We ran DFT-r2SCAN on a (01$\bar{1}$2)-oriented surface of Si1 Ti5 (R32, #155) (TiSi-terminated, with Ti beneath) and found that its workfunction is 3.81 eV.

We ran DFT-r2SCAN on a (1 0 0)-oriented surface of Cr4 Hf1 Ta1 (F$\bar{4}$3m, #216) (terminated by half a layer of Hf, with 2 Cr beneath) and found that its workfunction is 3.86 eV.

When a (10$\bar{1}$1)-oriented surface of Al3 Nb2 Rh1 (P6$_{3}$/mmc, #194) (terminated by 2 Al, with Rh beneath) is calculated with DFT-r2SCAN, the workfunction is 4.67 eV.

When the (10-13) surface of MnAs (P63/mmc) is calculated with DFT-r2SCAN, the workfunction is 4.48 eV.

When a (11$\bar{2}$0)-oriented surface of C1 Ga1 Zr2 (R3m, #160) (9.9 Å film) is calculated with DFT-PBEsol, the workfunction is 2.83 eV.

We ran DFT-PBEsol on the (10-10) surface of Ti2Si (P-62m) (17.7 Å film) and found that its workfunction is 4.01 eV.

We ran DFT-r2SCAN on a (1 1 0)-oriented surface of Ag1 Sr1 Zn1 (Imm2, #44) (terminated by half a layer of Sr, with Ag beneath) and found that its workfunction is 2.68 eV.

When a (0 1 0)-oriented surface of Ca2 F1 P1 (Pmmn, #59) (6.4 Å film) is calculated with DFT-r2SCAN, the workfunction is 2.48 eV.

We ran r2SCAN+rVV10 on a (1 0 0)-oriented surface of Mg1 Sc2 Sn2 (P4/mbm, #127) (7.4 Å film) and found that its workfunction is 3.56 eV.

We ran DFT-r2SCAN on a (0 1 0)-oriented surface of La1 Mg2 Ni1 (Cmcm, #63) (no spin) and found that its workfunction is 2.65 eV.

When a (11$\bar{2}$2)-oriented surface of Al1 Au1 Sc1 (P$\bar{6}$2c, #190) (terminated by half a layer of Au, with Au and Sc beneath) is calculated with DFT-r2SCAN, the workfunction is 3.75 eV.

We ran DFT-r2SCAN on a (1 1 2)-oriented surface of Al1 Cu3 Ga4 Y2 (P$\bar{4}$m2, #115) (CuGa-terminated, with Y$_{2}$CuGa$_{2}$Al beneath) and found that its workfunction is 4.06 eV.

When a (11$\bar{2}$0)-oriented surface of Al1 C1 Cr1 Ti1 (P$\bar{6}$m2, #187) (4.4 Å film) is calculated with DFT-r2SCAN, the workfunction is 3.69 eV.

When a (1 3 0)-oriented surface of Bi1 O7 Ti8 (Cmmm, #65) (terminated by half a layer of Bi, with O beneath) is calculated with DFT-r2SCAN, the workfunction is 4.16 eV.

We ran DFT-r2SCAN on a (1 1 0)-oriented surface of Li1 Ru2 W1 (Fm$\bar{3}$m, #225) and found that its workfunction is 4.36 eV.

We ran r2SCAN+rVV10 on a (0 0 1)-oriented surface of Ag1 Cu1 Sn1 Te3 (P2$_{1}$/m, #11) (Sn-terminated, with AgTe$_{2}$ beneath) and found that its workfunction is 4.59 eV.